With DFT (PBEsol), we obtain for CuAuInAlTe₄ (C2, #5) a unit cell volume (16 atoms) of 472.4 Å³ and a volume per atom of 29.52 Å³.
Calculations on MgFeO₂ (P4/mmm, #123) with DFT (PBEsol) yield a unit cell volume (4 atoms) of 38.31 Å³.
With BEEF-vdW, we obtain for La₂SnN (R-3m, #166) a unit cell volume (hexagonal axes) of 307.6 Å³, a number of atoms in the cell of 12 and a volume per atom of 25.63 Å³.
With PET-MAD-S 1.6 (machine-learned potential), we obtain for Cu₂CdTiSe₄ (Amm2, #38) a unit cell volume of 374.2 Å³ and a number of atoms in the cell of 16.
With DFT (r2SCAN), we obtain for Ba12IrAu6 (R-3) a unit cell volume (hexagonal axes) of 2450 Å³, a number of formula units Z of 3 and a volume per atom of 42.98 Å³.
With DFT (r2SCAN), we obtain for antiperovskite Ca3SnO (Pm-3m) a unit cell volume (5 atoms) of 112.4 Å³.
Calculations on TiWCo₅Pt (Pmm2, #25) with HSEsol yield a unit cell volume of 91.43 Å³, a number of formula units Z of 1 and a volume per atom of 11.43 Å³.
With r²SCAN+rVV10, we obtain for InSbSeS2 (Pnma) a unit cell volume (20 atoms) of 496.0 Å³ and a volume per atom of 24.80 Å³.